First-principles data

When inverse spinel nickel aluminate (P4$_1$22) is calculated with r2SCAN+U, the pressure coefficient of the highest-frequency mode is 4.8 cm-1/GPa, the Grüneisen parameter of the highest-frequency mode is 1.35, the minimum phonon Gruneisen parameter with a low-frequency cutoff of 50 cm-1 is 0.34 and the bulk modulus of elasticity is 228 GPa. When Ag$_3$RbTe$_2$ (P-3m1) is calculated with DFT-r2SCAN, the minimum optical phonon frequency ω$_{min}$ at the Γ point (imaginary modes negative) is 34.05 cm⁻¹, the average ε$_∞$ is 5.113, the directionally averaged long-wavelength refractive index is 2.261 and the optical birefringence (extraordinary minus ordinary) is -0.143. We ran optB88-vdW on LaOsSi3 (I4mm) and found that its minimum optical phonon frequency ω$_{min}$ at the Γ point (imaginary modes negative) is 113.8 cm⁻¹. When AlAu$_4$U (F-43m) is calculated with MACE-MPA-0 (machine-learned potential), the formation energy per atom is -0.01 eV/atom. When BiPd$_4$SrAs$_2$ (P4/mmm) is calculated with DFT-r2SCAN, the Sr 4d partial density of states at the Fermi level per eV per Sr atom is 0.27, the Pd 4d partial density of states at the Fermi level per eV per Pd atom is 0.33, the Bi 6s partial density of states at the Fermi level per eV per Bi atom is 0.048, the Bi 6p partial density of states at the Fermi level per eV per Bi atom is 0.61, the As 4s partial density of states at the Fermi level per eV per As atom is 0.064 and the As 4p partial density of states at the Fermi level per eV per As atom is 0.36. We ran DFT-r2SCAN on PrB3O6 (C2/c) and found that its conduction-band density-of-states effective mass is 5.3 mₑ, its effective density of states in the conduction band at 300 K is 3e+20 per cm³, its energy separation between the two lowest conduction bands is 0.29 eV, its hole effective mass is 2.5 mₑ, its hole DOS effective mass is 4.2 mₑ and its effective density of states in the valence band at 300 K is 2.2e+20 per cm³. We ran r2SCAN+U shifted to the HSE06 gap on Mn$_5$NbP$_6$O$_{24}$ (P1) and found that its direct absorption edge (α = 1 μm⁻¹) is 2.91 eV, its theoretical energy difference ΔE (absorption onset minus band gap) is 0.13 eV, its direct absorption edge (α = 10 μm⁻¹) is 3.34 eV, its 589 nm absorption coefficient due to k-conserving transitions is 0.00 per μm and its ideal solar cell efficiency for a 0.5 μm thick absorber with direct absorption only is 5.4 %. When PaAs (Fm-3m) is calculated with HSE06, intrinsic part, bands filled at 300 K, the spin Hall conductivity σ$_{SH}$ from the HSE06 hybrid functional is -619 ħ/e S/cm and the σ$_{SH}$ (HSE06, spin ∥ spin current) is 0 ħ/e S/cm.